Computed values

crystal  space group  theory  remark  result
hexagonal Ti(10-10)/monoclinic Ga2O3(100) interface  -  r²SCAN+rVV10  this method failed a lab check: work of separation  work per unit area to separate the interface into two free surfaces 2.19 J/m2
InAlO3  P6_3/mmc, #194  hybrid DFT (HSE06)  -  calculated band gap Eg 4.11 eV